Computed values

Co2GaIr2Mn2Si (P-4m2, no. 115); DFT (r2SCAN); convex hull distance ΔE_hull: 1 meV atom⁻¹; atomisation energy per atom: 5.20 eV/atom; Fermi-level density of states: 0.32 per eV per atom; band-structure Sommerfeld coefficient γ_band: 6.08 mJ/(mol K²); density ρ: 11.71 g/cm3; E_form (SOC): -0.488 eV/atom